[r2SCAN+U] tetragonal UEuLiF8 [I-4]: number of electrons in occupied 5f states per U atom = 2.5, DOS-weighted average of E − EF over occupied U 5f states = -1.58 eV, number of electrons in occupied 2p states per F atom = 5.5, DOS-weighted average of E − EF over occupied F 2p states = -4.52 eV
[r2SCAN] orthorhombic InPdSr [Pbcm]: distance between the nearest palladium and indium atoms = 2.79 angstrom, distance between the nearest strontium and palladium atoms = 3.12 angstrom
[r2SCAN] rhombohedral Hf2CP [R-3m]: asymmetry parameter η of the P EFG tensor = 0.00
[r2SCAN+rVV10] tetragonal AlGaCu2Te4 [I-42m]: electric field gradient Vzz at Te = -25.8 ×10²¹ V/m², asymmetry parameter η of the Te EFG tensor = 0.83
[r2SCAN] monoclinic Ba2Sc2B4O11 [C2/c], at 300 K: CV/V = 2.19 MJ/(m³ K)
[r2SCAN+rVV10] monoclinic Pu2NaRb3Se6 [C2/m]: energy above hull (E_hull) = 0.0 meV atom⁻¹, crystal binding energy relative to isolated atoms = 3.85 eV/atom, ρ = 5.56 g/cm^3, energy of formation including the spin-orbit interaction = -1.596 eV/atom
[r2SCAN] hexagonal AuLaGe [P6_3mc]: ε2^inter(0.5 eV) = 6.0, ε2^inter(0.75 eV) = 5.9, ε2^inter(1 eV) = 14, ε2^inter(1.25 eV) = 54, ε2^inter(1.5 eV) = 33, ε2^inter(2 eV) = 16
[r2SCAN with HSE06 band edges] delafossite AlCuO2 [R-3m], V_Cu: N_unpaired (q = 0) = 1, N_unpaired (q = -1) = 0.00
[PBEsol] hexagonal HfScN [P-6m2]: atomic volume = 15.0 A^3/atom
[r2SCAN+rVV10 with HSE06 band edges] triclinic C16H12N2O8 [P-1], S_O, site 2i at 0.25 0.5 0.7, in equilibrium with the phases into which the crystal would decompose: E_form (EF at midgap) = -0.04 eV
[r2SCAN with spin–orbit coupling] CsAu(NH3) [C2/c], electrons (remark: The undoped crystal's own electrons and holes change the coefficient by 10 μV/K or more up to 10¹⁸ per cm³ at 900 K, and the second set's often at heavier doping and lower temperature too. Those values hang on the gap, and on giving electrons and holes the same relaxation time. r2SCAN usually makes a gap too narrow. HSE06 gives these bands a gap of 1.08 eV): thermoelectric power at 600 K and a carrier density of 1e+18 cm⁻³ = -625 μV K⁻¹, thermoelectric power at 600 K and a carrier density of 1e+19 cm⁻³ = -428 μV K⁻¹, thermoelectric power at 600 K and a carrier density of 1e+20 cm⁻³ = -235 μV K⁻¹, thermoelectric power at 600 K and a carrier density of 1e+21 cm⁻³ = -72 μV K⁻¹
[rVV10] rhombohedral Ge2BiSbSe5 [R3m]: a = 4.079 angstrom, c = 51.67 angstrom, ρ = 5.827 g/cm^3, avg. NN distance rNN = 2.803 angstrom
[HSE06] monoclinic ZnGaInO4 [P2/m], (Sn_Ga–V_Ga) defect complex, an ordered alloy (remark: the host may rearrange around Sn_Ga–v_Ga(+1); shallow levels aren't counted): highest stable charge state q_max = 1 e
[r2SCAN+rVV10] Cs3HgCl5 [Pnma]: electron effective mass me* along the b direction = 0.64 m₀, conduction-band effective mass along a = 0.86 m₀, effective mass of electrons along the crystallographic c axis = 1.1 m₀
[r2SCAN+U and HSE06] monoclinic CoCuTeO6 [Pc]: maximum squared thickness-shear coupling factor = 0.2 %, maximum effective transverse piezoelectric coefficient e31,f = 0.28 C/m², highest figure of merit for piezoelectric energy harvesting = 0.7 GPa
[r2SCAN+U] monoclinic Ba2NiB2O6 [C2/m]: maximum phonon frequency = 1314 cm-1, frequency of the highest longitudinal optical (LO) mode at the Γ point = 1314 cm-1, ⟨ωph⟩ = 445 cm-1, equivalent Debye temperature for the first phonon frequency moment = 854 K, largest phonon DOS gap = 235 cm-1, vibrational energy at 0 K = 82.8 meV atom⁻¹
[r2SCAN] rhombohedral MgCdSSe [R3m], -0.75% biaxial strain in the (0001) plane: E_strained − E_unstrained = 0.860 meV atom⁻¹, average in-plane normal stress (+ tensile, − compressive) = -0.719 GPa
[r2SCAN] Y2MgS4 [Pnma]: electron effective mass me* along the b direction = 0.34 m₀, conduction-band effective mass along a = 1.3 m₀, effective mass of electrons along the crystallographic c axis = 2.0 m₀
[r2SCAN+D3(BJ)-ATM] monoclinic C12H8AuN5O3 [C2] (remark: without LO-TO splitting): highest Γ-point phonon frequency = 3220 cm-1
[r2SCAN] cubic GaSb(331) surface (remark: may be polar): surface energy σ = 0.73 J m⁻²
[r2SCAN] orthorhombic AuSi(110) surface [Cmcm]: surface energy σ = 0.65 J m⁻²
[r2SCAN+U] Ba3Cu3Sc4O12 [I4/mcm]: atomic volume = 13.5 A^3/atom
[r2SCAN] hexagonal Ni2SrSi [P6_3/mmc]: 4d-projected local density of states at the Fermi level per eV per strontium atom = 0.32, 3d-projected local density of states at the Fermi level per eV per nickel atom = 0.53, 3p-projected local density of states at the Fermi level per eV per silicon atom = 0.41
[r2SCAN] tetragonal ordered Pt3In0.5Ga0.5 [P4/mmm]: 5d-projected local density of states at the Fermi level per eV per platinum atom = 0.87, 5s-projected local density of states at the Fermi level per eV per indium atom = 0.19, 5p-projected local density of states at the Fermi level per eV per indium atom = 0.12, 4s-projected local density of states at the Fermi level per eV per gallium atom = 0.11, 4p-projected local density of states at the Fermi level per eV per gallium atom = 0.14